First-principles data

Calculations on Mg4STe3 (space group Pmn21) with r2SCAN+rVV10 with HSE06 band edges yield an n-type doping limit below the CBM of -0.18 eV.